First-principles data

r²SCAN+rVV10 run on VS2 (space group C2/m, #12) finished: V 3d PDOS at EF (states/eV/V atom) = 0.33, S 3p PDOS at EF (states/eV/S atom) = 0.050
r²SCAN+rVV10 run on Cs2SnPo3 (space group C2/m, #12) finished: cell volume per atom = 48.0 A^3/atom
DFT (r2SCAN) run on Rb2K3OsO6 (space group C2/m), 189Os Mössbauer spectrum finished: δ(Os) relative to the ¹⁸⁹Ir source = -1.67 mm/s
DFT (r2SCAN) run on Zn2SiS4 (space group I-42m, #121) finished: effective mass of holes in the a–b plane = 1.2 m₀, hole effective mass along the c axis = 0.70 m₀
r²SCAN+U run on SrAg2PuCl8 (space group P-1, #2) finished: NN Ag–Cl separation = 2.59 angstrom, NN Pu–Cl separation = 2.62 angstrom, NN Sr–Cl separation = 2.80 angstrom
r²SCAN+SOC run on Ga7P5As2 (space group R3m, #160) (remark: doubtful: it includes the strain energy of another functional's geometry) finished: E_form = -0.50 eV/atom
DFT (r2SCAN) run on Ca2Rh3As4 (space group Fmmm, #69) finished: 4d-projected electron count per Rh site in the occupied bands = 8.3, Rh 4d-band center vs. EF (occupied states) = -3.08 eV, 4s-projected electron count per As site in the occupied bands = 1.7, As 4s-band center vs. EF (occupied states) = -11.31 eV, 4p-projected electron count per As site in the occupied bands = 3.7, As 4p-band center vs. EF (occupied states) = -3.64 eV
DFT-PBEsol run on AlB2-type ZrB2 finished: E_form = -1.08 eV/atom; vs experimental value: formation enthalpy -322.6 kJ/mol (single crystal, 298.15 K, recommended value)
DFT (r2SCAN) run on Ba2SH2 (space group P-3m1, #164) finished: cell volume per atom = 25.9 A^3/atom
DFT (r2SCAN) run on AuV3O9 (space group C2/c) finished: αe = 1.63, conduction-band polaron binding energy = 147 meV, electron-polaron mass m_pol = 2.2 m₀, mean longitudinal optical phonon energy = 88 meV
r²SCAN+U run on BaSrFe4O8 (space group P-31m, #162) finished: B/G = 2.73, longitudinal elastic wave velocity (vl) = 5.55 km/s, S-wave velocity VS = 2.75 km/s, mean acoustic wave velocity = 3.09 km/s, θD = 374 K, κph,min = 1.0 W m⁻¹ K⁻¹
HSE03+SOC run on Ti2TaGe2(100) surface (space group P4/mbm, #127), 10.2 Å film finished: DOS within ~0.2 eV of EF = 0.643 states/eV per atom